Simulation summary

With MACE-MPA-0 (machine-learned potential), we obtain for Ti6SeO5 [P-62m] a unit cell volume (Z = 1) of 130.2 Å³. With MACE-MPA-0 (machine-learned potential), we obtain for Fe3CoAl4 [P4/mmm, tetragonal] a unit cell volume of 92.82 Å³, a number of formula units Z of 1 and a volume per atom of 11.60 Å³. With PBE, we obtain for ScTi3C4 [Cmmm] a unit cell volume (16 atoms) of 172.3 Å³ and a volume per atom of 10.77 Å³. With r2SCAN+U, we obtain for trirutile LiFe2F6 [P4_2nm, tetragonal] a unit cell volume of 202.1 Å³ and a number of atoms in the cell of 18. Calculations on SrAuNiZn [R3m, rhombohedral] with MACE-MPA-0 (machine-learned potential) yield a unit cell volume (hexagonal axes, 12 atoms) of 269.4 Å³. Calculations on HfTaB4 [Immm] with rev-vdW-DF2 yield a unit cell volume of 113.4 Å³ and a number of formula units Z of 2. With PET-OMAD-S (machine-learned potential), we obtain for Cu2IrMg [P4/mmm] a unit cell volume of 52.61 Å³ and a number of atoms in the cell of 4. Calculations on La2CuSi [Amm2, orthorhombic] with PBEsol+D3(BJ) yield a unit cell volume of 181.2 Å³ and a number of atoms in the cell of 8. With r2SCAN+rVV10, we obtain for YInSe3 [Pnma] a unit cell volume (Z = 4) of 477.0 Å³ and a volume per atom of 23.85 Å³. With PBEsol, we obtain for Li4NbCu3O8 [C2/m, monoclinic] a unit cell volume of 301.5 Å³ and a number of atoms in the cell of 32. With PET-MAD-S 1.6 (machine-learned potential), we obtain for Sn2CGe [P6_3mc, hexagonal] a unit cell volume of 175.1 Å³ and a number of formula units Z of 2. With MACE-MPA-0 (machine-learned potential), we obtain for Ba2CuAsO [P2_1/m, monoclinic] a unit cell volume of 247.0 Å³, a number of atoms in the cell of 10 and a volume per atom of 24.70 Å³. Calculations on Sc3Mn3Al7Si5 [P6_3/mmc, hexagonal] with r²SCAN yield a unit cell volume (36 atoms) of 528.5 Å³ and a volume per atom of 14.68 Å³. Calculations on Mg4LaY [F-43m, cubic] with r²SCAN yield a unit cell volume of 651.7 Å³, a number of formula units Z of 4 and a volume per atom of 27.15 Å³. With SevenNet-0 (machine-learned potential), we obtain for Ba2BiTaO6 [R-3, rhombohedral] a unit cell volume (hexagonal axes, 30 atoms) of 487.5 Å³ and a volume per atom of 16.25 Å³. With SevenNet-l3i5 (machine-learned potential), we obtain for Ca3SiO [Pm-3m] a unit cell volume of 105.4 Å³ and a number of atoms in the cell of 5. With r²SCAN, we obtain for KZnAs [P6_3/mmc, hexagonal] a unit cell volume of 157.3 Å³, a number of formula units Z of 2 and a volume per atom of 26.22 Å³. With r²SCAN, we obtain for Ti12CO3N2 [Cmm2, orthorhombic] a unit cell volume (Z = 2) of 444.9 Å³ and a volume per atom of 12.36 Å³. Calculations on CsMgCoH6 [P312, trigonal] with r²SCAN yield a unit cell volume of 119.1 Å³ and a number of atoms in the cell of 9. With PBE, we obtain for Cs2CdBr4 [P2_1/m, monoclinic] a unit cell volume of 635.7 Å³, a number of formula units Z of 2 and a volume per atom of 45.41 Å³. Calculations on Ti3Te4 [R-3m] with rVV10 yield a unit cell volume (hexagonal axes) of 554.7 Å³ and a number of formula units Z of 3. Calculations on MgPtCuSn [F-43m, cubic] with HSE06 yield a unit cell volume of 263.7 Å³, a number of atoms in the cell of 16 and a volume per atom of 16.48 Å³. With PBE, we obtain for NbBe12 [I4/mmm, tetragonal] a unit cell volume of 225.4 Å³ and a number of formula units Z of 2. With PBEsol, we obtain for Li3InAl2Se6 [I-4, tetragonal] a unit cell volume of 1144 Å³, a number of atoms in the cell of 48 and a volume per atom of 23.84 Å³. With rev-vdW-DF2, we obtain for InS [P6_3/mmc, hexagonal] a unit cell volume of 214.2 Å³, a number of atoms in the cell of 8 and a volume per atom of 26.77 Å³. Calculations on CuFe2V3O12 [P-1, triclinic] with r2SCAN+U yield a unit cell volume of 465.8 Å³ and a number of formula units Z of 2. With PBEsol, we obtain for NaNbO2 [P63/mmc] a unit cell volume of 174.9 Å³ and a number of formula units Z of 4. Calculations on B2 CoAl [Pm-3m, cubic] with PET-OMat-S (machine-learned potential) yield a unit cell volume of 23.18 Å³, a number of atoms in the cell of 2 and a volume per atom of 11.59 Å³. Calculations on In3GaSe3S [P3m1, trigonal] with rVV10 yield a unit cell volume of 230.2 Å³ and a number of atoms in the cell of 8. Calculations on La2BCN [I4mm] with r2SCAN+rVV10 yield a unit cell volume (10 atoms) of 163.5 Å³. Calculations on Sr2Y2Se5 [P-1, triclinic] with r²SCAN yield a unit cell volume (18 atoms) of 551.9 Å³ and a volume per atom of 30.66 Å³. Calculations on CoZrRuO6 [Pna2_1, orthorhombic] with r2SCAN+U yield a unit cell volume (36 atoms) of 369.4 Å³ and a volume per atom of 10.26 Å³.